Ga7InN8 (Cm), conduction electrons
functional: HSE06 + SOC
Seebeck coefficient at 300 K (doping 1e+18 per cm³): -280 μV/K
Seebeck coefficient at 300 K (doping 1e+19 per cm³): -111 μV/K
Seebeck coefficient at 300 K (doping 1e+20 per cm³): -29 μV/K

Cs2PoBr6 (Fm-3m), conduction electrons
functional: HSE06 + SOC
Seebeck coefficient at 300 K (doping 1e+18 per cm³): -555 μV/K
Seebeck coefficient at 300 K (doping 1e+19 per cm³): -362 μV/K
Seebeck coefficient at 300 K (doping 1e+20 per cm³): -202 μV/K
Seebeck coefficient at 300 K (doping 1e+21 per cm³): -71 μV/K

In2SrSe2S2 (Cccm), conduction electrons
functional: r2SCAN + SOC
Seebeck coefficient at 300 K (doping 1e+18 per cm³): -398 μV/K
Seebeck coefficient at 300 K (doping 1e+19 per cm³): -231 μV/K
Seebeck coefficient at 300 K (doping 1e+20 per cm³): -129 μV/K

AlSb (P4_2/mnm), conduction electrons
functional: r2SCAN + SOC
remark: The undoped crystal's own electrons and holes change the coefficient by 10 μV/K or more up to 10¹⁸ per cm³ at 900 K, and the second set's often at heavier doping and lower temperature too. Those values hang on the gap, and on giving electrons and holes the same relaxation time. r2SCAN usually makes a gap too narrow. HSE06 gives these bands a gap of 1.12 eV
Seebeck coefficient at 300 K (doping 1e+18 per cm³): -374 μV/K
Seebeck coefficient at 300 K (doping 1e+19 per cm³): -187 μV/K
Seebeck coefficient at 300 K (doping 1e+20 per cm³): -73 μV/K
Seebeck coefficient at 300 K (doping 1e+21 per cm³): -43 μV/K

ZnHg2Te3 (Cc), conduction electrons
functional: HSE06 + SOC
Seebeck coefficient at 300 K (doping 1e+18 per cm³): -114 μV/K
Seebeck coefficient at 300 K (doping 1e+19 per cm³): -38 μV/K

LiYB4H16 (P-42m), holes
functional: r2SCAN + SOC
Seebeck coefficient at 300 K (doping 1e+18 per cm³): 664 μV/K
Seebeck coefficient at 300 K (doping 1e+19 per cm³): 466 μV/K
Seebeck coefficient at 300 K (doping 1e+20 per cm³): 275 μV/K
Seebeck coefficient at 300 K (doping 1e+21 per cm³): 113 μV/K

MoW2Te4Se2 (P3m1), holes
functional: HSE06 + SOC
Seebeck coefficient at 300 K (doping 1e+18 per cm³): 415 μV/K
Seebeck coefficient at 300 K (doping 1e+19 per cm³): 218 μV/K
Seebeck coefficient at 300 K (doping 1e+20 per cm³): 48 μV/K

TiBa2S4 (Pnma), conduction electrons
functional: r2SCAN + SOC
Seebeck coefficient at 300 K (doping 1e+18 per cm³): -517 μV/K
Seebeck coefficient at 300 K (doping 1e+19 per cm³): -322 μV/K
Seebeck coefficient at 300 K (doping 1e+20 per cm³): -152 μV/K
Seebeck coefficient at 300 K (doping 1e+21 per cm³): -68 μV/K

Sr3Si2P4 (C2/c), conduction electrons
functional: r2SCAN + SOC
Seebeck coefficient at 300 K (doping 1e+20 per cm³): -89 μV/K
Seebeck coefficient at 300 K (doping 1e+21 per cm³): -36 μV/K

Cu3PO4 (P-3m1), electrons
functional: r2SCAN + SOC
remark: The undoped crystal's own electrons and holes change the coefficient by 10 μV/K or more up to 10¹⁸ per cm³ at 600 K and up to 10¹⁹ at 900 K, and the second set's often at heavier doping and lower temperature too. Those values hang on the gap, and on giving electrons and holes the same relaxation time. r2SCAN usually makes a gap too narrow. HSE06 gives these bands a gap of 1.96 eV
Seebeck coefficient at 300 K (doping 1e+18 per cm³): -532 μV/K
Seebeck coefficient at 300 K (doping 1e+19 per cm³): -336 μV/K
Seebeck coefficient at 300 K (doping 1e+20 per cm³): -159 μV/K
Seebeck coefficient at 300 K (doping 1e+21 per cm³): -34 μV/K

Cu2CaS2 (P-3m1), conduction electrons
functional: HSE06 + SOC
Seebeck coefficient at 300 K (doping 1e+18 per cm³): -305 μV/K
Seebeck coefficient at 300 K (doping 1e+19 per cm³): -130 μV/K
Seebeck coefficient at 300 K (doping 1e+20 per cm³): -35 μV/K

Bi3TaO7 (P-1), electrons
functional: HSE06 + SOC
Seebeck coefficient at 300 K (doping 1e+18 per cm³): -695 μV/K
Seebeck coefficient at 300 K (doping 1e+19 per cm³): -497 μV/K
Seebeck coefficient at 300 K (doping 1e+20 per cm³): -300 μV/K
Seebeck coefficient at 300 K (doping 1e+21 per cm³): -108 μV/K

K3BAs2 (C2/c), holes
functional: HSE06 + SOC
Seebeck coefficient at 300 K (doping 1e+18 per cm³): 504 μV/K
Seebeck coefficient at 300 K (doping 1e+19 per cm³): 309 μV/K
Seebeck coefficient at 300 K (doping 1e+20 per cm³): 139 μV/K
Seebeck coefficient at 300 K (doping 1e+21 per cm³): 58 μV/K

wurtz-stannite GaCd2AgSe4, holes
functional: r2SCAN + SOC
remark: The undoped crystal's own electrons and holes change the coefficient by 10 μV/K or more up to 10¹⁸ per cm³ at 900 K, and the second set's often at heavier doping and lower temperature too. Those values hang on the gap, and on giving electrons and holes the same relaxation time. r2SCAN usually makes a gap too narrow. HSE06 gives these bands a gap of 1.46 eV
Seebeck coefficient at 300 K (doping 1e+18 per cm³): 472 μV/K
Seebeck coefficient at 300 K (doping 1e+19 per cm³): 282 μV/K
Seebeck coefficient at 300 K (doping 1e+20 per cm³): 132 μV/K
Seebeck coefficient at 300 K (doping 1e+21 per cm³): 44 μV/K

barium tetragermanate-type BaSi4O9 (P321), holes
functional: r2SCAN + SOC
Seebeck coefficient at 300 K (doping 1e+18 per cm³): 659 μV/K
Seebeck coefficient at 300 K (doping 1e+19 per cm³): 461 μV/K
Seebeck coefficient at 300 K (doping 1e+20 per cm³): 268 μV/K
Seebeck coefficient at 300 K (doping 1e+21 per cm³): 102 μV/K

cubic TaBiBa2O6 (Fm-3m), conduction electrons
functional: HSE06 + SOC
Seebeck coefficient at 300 K (doping 1e+18 per cm³): -539 μV/K
Seebeck coefficient at 300 K (doping 1e+19 per cm³): -342 μV/K
Seebeck coefficient at 300 K (doping 1e+20 per cm³): -162 μV/K
Seebeck coefficient at 300 K (doping 1e+21 per cm³): -54 μV/K

RuTaAs (F-43m), conduction electrons
functional: r2SCAN + SOC
remark: The undoped crystal's own electrons and holes change the coefficient by 10 μV/K or more up to 10¹⁸ per cm³ at 900 K, and the second set's often at heavier doping and lower temperature too. Those values hang on the gap, and on giving electrons and holes the same relaxation time. r2SCAN usually makes a gap too narrow. HSE06 gives these bands a gap of 1.32 eV
Seebeck coefficient at 300 K (doping 1e+18 per cm³): -453 μV/K
Seebeck coefficient at 300 K (doping 1e+19 per cm³): -261 μV/K
Seebeck coefficient at 300 K (doping 1e+20 per cm³): -103 μV/K
Seebeck coefficient at 300 K (doping 1e+21 per cm³): -51 μV/K

CuH10C10P2O2I (C2), electrons
functional: HSE06 + SOC
Seebeck coefficient at 300 K (doping 1e+18 per cm³): -659 μV/K
Seebeck coefficient at 300 K (doping 1e+19 per cm³): -460 μV/K
Seebeck coefficient at 300 K (doping 1e+20 per cm³): -263 μV/K
Seebeck coefficient at 300 K (doping 1e+21 per cm³): -76 μV/K

La2O4 (C2/m), conduction electrons
functional: r2SCAN + SOC
Seebeck coefficient at 300 K (doping 1e+18 per cm³): -568 μV/K
Seebeck coefficient at 300 K (doping 1e+19 per cm³): -372 μV/K
Seebeck coefficient at 300 K (doping 1e+20 per cm³): -189 μV/K
Seebeck coefficient at 300 K (doping 1e+21 per cm³): -67 μV/K

BaAlF5 (P212121), holes
functional: r2SCAN + SOC
remark: The holes are so heavy that they may hop rather than move in bands, which the calculation assumes
Seebeck coefficient at 300 K (doping 1e+18 per cm³): 777 μV/K
Seebeck coefficient at 300 K (doping 1e+19 per cm³): 578 μV/K
Seebeck coefficient at 300 K (doping 1e+20 per cm³): 381 μV/K
Seebeck coefficient at 300 K (doping 1e+21 per cm³): 192 μV/K

Al2GaP3 (Cc), conduction electrons
functional: r2SCAN + SOC
Seebeck coefficient at 300 K (doping 1e+18 per cm³): -476 μV/K
Seebeck coefficient at 300 K (doping 1e+19 per cm³): -282 μV/K
Seebeck coefficient at 300 K (doping 1e+20 per cm³): -113 μV/K
Seebeck coefficient at 300 K (doping 1e+21 per cm³): -33 μV/K

As2Se3 (C2/m), holes
functional: r2SCAN + SOC
remark: The undoped crystal's own electrons and holes change the coefficient by 10 μV/K or more up to 10¹⁸ per cm³ at 600 K and up to 10¹⁹ at 900 K, and the second set's often at heavier doping and lower temperature too. Those values, of which some even have their sign reversed, hang on the gap, and on giving electrons and holes the same relaxation time. r2SCAN usually makes a gap too narrow. HSE06 gives these bands a gap of 1.03 eV
Seebeck coefficient at 300 K (doping 1e+18 per cm³): 614 μV/K
Seebeck coefficient at 300 K (doping 1e+19 per cm³): 417 μV/K
Seebeck coefficient at 300 K (doping 1e+20 per cm³): 227 μV/K
Seebeck coefficient at 300 K (doping 1e+21 per cm³): 66 μV/K

CdI2-type MgI2, conduction electrons
functional: r2SCAN + SOC
Seebeck coefficient at 300 K (doping 1e+18 per cm³): -582 μV/K
Seebeck coefficient at 300 K (doping 1e+19 per cm³): -385 μV/K
Seebeck coefficient at 300 K (doping 1e+20 per cm³): -197 μV/K
Seebeck coefficient at 300 K (doping 1e+21 per cm³): -54 μV/K

CdMg3Te4 (P-43m), conduction electrons
functional: r2SCAN + SOC
Seebeck coefficient at 300 K (doping 1e+18 per cm³): -284 μV/K
Seebeck coefficient at 300 K (doping 1e+19 per cm³): -116 μV/K
Seebeck coefficient at 300 K (doping 1e+20 per cm³): -47 μV/K

perovskite CeSrO3, conduction electrons
functional: r2SCAN + SOC
remark: The electrons are so heavy that they may hop rather than move in bands, which the calculation assumes
Seebeck coefficient at 300 K (doping 1e+18 per cm³): -840 μV/K
Seebeck coefficient at 300 K (doping 1e+19 per cm³): -642 μV/K
Seebeck coefficient at 300 K (doping 1e+20 per cm³): -443 μV/K
Seebeck coefficient at 300 K (doping 1e+21 per cm³): -244 μV/K

Mo2AgLaO8 (I-4), conduction electrons
functional: r2SCAN + SOC
Seebeck coefficient at 300 K (doping 1e+18 per cm³): -634 μV/K
Seebeck coefficient at 300 K (doping 1e+19 per cm³): -436 μV/K
Seebeck coefficient at 300 K (doping 1e+20 per cm³): -239 μV/K
Seebeck coefficient at 300 K (doping 1e+21 per cm³): -64 μV/K

Zr3Ba4O10 (I4/mmm), holes
functional: r2SCAN + SOC
Seebeck coefficient at 300 K (doping 1e+18 per cm³): 748 μV/K
Seebeck coefficient at 300 K (doping 1e+19 per cm³): 550 μV/K
Seebeck coefficient at 300 K (doping 1e+20 per cm³): 352 μV/K
Seebeck coefficient at 300 K (doping 1e+21 per cm³): 161 μV/K

Sc2O2S (P-3m1), holes
functional: r2SCAN + SOC
Seebeck coefficient at 300 K (doping 1e+18 per cm³): 586 μV/K
Seebeck coefficient at 300 K (doping 1e+19 per cm³): 390 μV/K
Seebeck coefficient at 300 K (doping 1e+20 per cm³): 209 μV/K
Seebeck coefficient at 300 K (doping 1e+21 per cm³): 59 μV/K

PtBa4O6 (R-3c), holes
functional: HSE06 + SOC
Seebeck coefficient at 300 K (doping 1e+18 per cm³): 579 μV/K
Seebeck coefficient at 300 K (doping 1e+19 per cm³): 382 μV/K
Seebeck coefficient at 300 K (doping 1e+20 per cm³): 197 μV/K
Seebeck coefficient at 300 K (doping 1e+21 per cm³): 68 μV/K

BaTe2 (I4/mcm), holes
functional: HSE06 + SOC
Seebeck coefficient at 300 K (doping 1e+18 per cm³): 409 μV/K
Seebeck coefficient at 300 K (doping 1e+19 per cm³): 218 μV/K
Seebeck coefficient at 300 K (doping 1e+20 per cm³): 74 μV/K
Seebeck coefficient at 300 K (doping 1e+21 per cm³): 24 μV/K

MgS (R3m), holes
functional: r2SCAN + SOC
Seebeck coefficient at 300 K (doping 1e+18 per cm³): 571 μV/K
Seebeck coefficient at 300 K (doping 1e+19 per cm³): 375 μV/K
Seebeck coefficient at 300 K (doping 1e+20 per cm³): 195 μV/K
Seebeck coefficient at 300 K (doping 1e+21 per cm³): 89 μV/K

ZnBaSi (P6_3/mmc), holes
functional: HSE06 + SOC
Seebeck coefficient at 300 K (doping 1e+18 per cm³): 1 μV/K
Seebeck coefficient at 300 K (doping 1e+19 per cm³): 1 μV/K
Seebeck coefficient at 300 K (doping 1e+20 per cm³): 1 μV/K